Calculated properties

Formula	Symmetry	Method	Remark	Net moment per formula unit [μB]
Na2CuH4	I4/mmm	r2SCAN	-	0.00
Fe9Al15O32	C2/m	r2SCAN	the magnetic order is undecided	0.00
Mn4InFeO7	P6_3/mmc	r2SCAN	-	0.00
ErZrNi	Pnma	BEEF-vdW	4f moments left out	0.00
Ge(SeO3)2	P21/c	r2SCAN	-	0.00
Na2MgSnTe4	Pmn2_1	r2SCAN+rVV10	-	0.00
MgCr7O12	Im-3	PBE+U	another spin order may be lower	20.0
Na2Sr2Cd15	R-3m	r2SCAN	-	0.00
FePd2Se2	Ibam	EV93	other calculations of this phase find no net moment	0.69
TcB3O8	Pna21	r2SCAN+rVV10	-	0.00
Na2Mn2Se3	C2/c	r2SCAN	-	0.00
Sr3Ir4Sn4	I-43m	PBE	-	0.00
CdMnTe2	Cm	PBE	-	0.00
ZrFeCo4Al2	P4/mmm	r2SCAN	the magnetic order is undecided	6.0
niobium ditelluride	Cc	r2SCAN+D4	-	0.00
WOsB4	P-6m2	PBE	-	0.00
Mn2WO7	P21	r2SCAN+U+rVV10	the magnetic order is undecided	0.75
Ni16AlSi7O32	P-43m	r2SCAN+U	the magnetic order is undecided	15.00
CaMg3Cu20CdZn15	R3m	r2SCAN	-	0.00
AcMnSi	P4/nmm	r2SCAN	-	0.00
Gd2GeO5	C2/c	r2SCAN	-	0.00
calcium metavanadate	I4/mmm	r2SCAN+rVV10	-	0.00
niobium phosphide	P-6m2	r2SCAN	-	0.00
Fe4Co3Rh	P4/mmm	r2SCAN	-	18.9